First-principles data

Within r2SCAN+U, monoclinic magnesium cobalt manganese oxide MgCoMn3O8 (space group C2/m, monoclinic) is found to have a mean Mg Bader volume of 4.9 Å³, a mean Co Bader volume of 7.4 Å³, a mean Mn Bader volume of 7.1 Å³ and a mean O Bader volume of 13.3 Å³.
Within r2SCAN meta-GGA, orthorhombic scandium nickel phosphide ScNiP (space group Pnma, orthorhombic) is found to have a mean Sc Bader volume of 10.1 Å³, a mean Ni Bader volume of 12.6 Å³ and a mean P Bader volume of 18.8 Å³.
Within r2SCAN meta-GGA, orthorhombic Mg-Ag-Ga compound Mg14AgGa (space group Amm2, orthorhombic) is found to have a mean Mg Bader volume of 16.2 Å³, a mean Ag Bader volume of 42.4 Å³ and a mean Ga Bader volume of 41.1 Å³.
Within r2SCAN+rVV10, Fr3KH4 (space group Cmmm) is found to have a mean Fr Bader volume of 45.7 Å³, a mean K Bader volume of 25.9 Å³ and a mean H Bader volume of 20.0 Å³.